orthorhombic Co1 Ta1 in Pmma, no. 51 was studied in EAM (force field), where its conventional cell volume (Z = 2) equals 54.82 Å³ and its volume per atom equals 13.71 Å³.
Within rigid-ion Morse (force field), pyrite-type stannic oxide in Pa$\bar{3}$, no. 205 is found to have a volume of the unit cell (12 atoms) of 133.3 Å³.
Within DFT (r2SCAN), LaAlN2 in P4/nmm is found to have a unit cell volume of 105.7 Å³, a number of formula units Z of 2 and a volume per atom of 13.21 Å³.
Within DFT (PBEsol), Fe6ZnGe in P4/mmm is found to have a volume of the unit cell of 92.63 Å³, a number of formula units Z of 1 and a volume per atom of 11.58 Å³.
Within DFT (r2SCAN), monoclinic calcium selenite in P2$_{1}$/c, no. 14 is found to have a volume of the unit cell of 283.4 Å³ and a number of formula units Z of 4.
CaBi2O4 in C2/m was studied in DFT (r2SCAN), where its cell volume (14 atoms) equals 243.1 Å³.
Within hybrid DFT (HSE06), orthorhombic Se4 Sr5 Te1 in Immm, no. 71 is found to have a conventional cell volume of 643.3 Å³, a number of atoms in the cell of 20 and a volume per atom of 32.16 Å³.
Within DFT (r2SCAN), rhombohedral Cr2 Na1 O3 in R$\bar{3}$m, no. 166 is found to have a conventional cell volume (hexagonal axes, Z = 6) of 378.4 Å³.
Within r2SCAN+U, LiTlMoF6 in C2 is found to have a volume of the unit cell (Z = 2) of 298.3 Å³ and a volume per atom of 16.57 Å³.
tetragonal Ag3 Ca2 Sc1 in P4/mmm, no. 123 was studied in WC, where its cell volume V (Z = 1) equals 134.5 Å³.
rhombohedral Li1 O2 Sc1 in R$\bar{3}$m, no. 166 was studied in rigid-ion Morse (force field), where its volume of the conventional unit cell (hexagonal axes, 12 atoms) equals 154.4 Å³.
Pb5S4Se in C2/m was studied in DFT (PBE), where its volume of the conventional unit cell (20 atoms) equals 551.3 Å³.
orthorhombic Fe1 H8 Sr1 in Ccce, no. 68 was studied in DFT (r2SCAN), where its volume of the conventional unit cell (40 atoms) equals 325.6 Å³.
tetragonal hafnium sesquioxide in P4$_{2}$/nmc, no. 137 was studied in DFT (r2SCAN), where its unit cell volume equals 109.8 Å³, its number of formula units Z equals 2 and its volume per atom equals 10.98 Å³.
orthorhombic Ga1 N4 P1 Zn2 in Pmn2$_{1}$, no. 31 was studied in hybrid DFT (HSE06), where its cell volume equals 170.3 Å³, its number of atoms in the cell equals 16 and its volume per atom equals 10.64 Å³.
Within vdW-DF-cx, tetragonal Al1 Po2 Tl1 in I4/mcm, no. 140 is found to have a unit cell volume of 522.4 Å³ and a number of formula units Z of 4.
Within DFT (PBE), trigonal C1 Ge1 Pb2 in P3m1, no. 156 is found to have a unit cell volume (8 atoms) of 211.5 Å³.
Within OFR2, B2 CoGa in Pm$\bar{3}$m, no. 221 is found to have a conventional cell volume (2 atoms) of 23.00 Å³.
Al2AsP in R3m was studied in DFT-LDA, where its cell volume (hexagonal axes, 12 atoms) equals 255.4 Å³.
Within PET-OMat-S (machine-learned potential), Li2Sr2PBi in P-6m2 is found to have a cell volume V of 156.7 Å³ and a number of formula units Z of 1.
Within PET-MAD-S 1.6 (machine-learned potential), monoclinic Cd1 Pb2 S6 Sn3 in C2/m, no. 12 is found to have a volume of the conventional unit cell of 602.3 Å³ and a number of formula units Z of 2.
Ta2Os3IrZn2 in Pn-3m was studied in DFT (r2SCAN), where its volume of the conventional unit cell equals 236.6 Å³ and its number of formula units Z equals 2.
Within DFT (r2SCAN), Fe8Co7Ni in Pm-3m is found to have a unit-cell volume (Z = 1) of 182.7 Å³ and a volume per atom of 11.42 Å³.
CsKCuBrCl6 in I-4m2 was studied in MACE-MPA-0 (machine-learned potential), where its cell volume (Z = 2) equals 641.6 Å³ and its volume per atom equals 32.08 Å³.